DFT results

- Ni2BeSi2P (space group R3m): DFT (r2SCAN) total magnetic moment 0.00 μB per formula unit